crystal	symmetry	method	result
HfNi2IrB2	P6_222	r²SCAN	cell volume 194.9 Å³; number of formula units Z 3
molybdenum diarsenide	P6_3/mmc	PBEsol	cell volume 112.0 Å³; number of atoms in the cell 6
Mg2ZnO3	P-3m1	PBE	cell volume (Z = 1) 58.73 Å³
Sr2SeTe	P4/nmm	LDA	cell volume 294.9 Å³; number of formula units Z 2
half-Heusler LuNiSb	-	LDA	cell volume 227.6 Å³; number of formula units Z 4
Cs4H4Se3S	Cm	PBEsol	cell volume 761.4 Å³; number of formula units Z 2
Cu2AlGaS4	P-3m1	PBE	cell volume (8 atoms) 155.3 Å³
beta1-NiZn	P4/mmm	PBEsol	cell volume (Z = 1) 22.99 Å³